DFT results

With DFT (r2SCAN), we obtain for Bi$_{2}$P$_{4}$O$_{13}$ in C2/c, monoclinic a highest polar longitudinal frequency of 1262 cm-1.
Calculations on RbLiO in Pnma with DFT (r2SCAN) yield a formation energy of -1.52 eV/atom.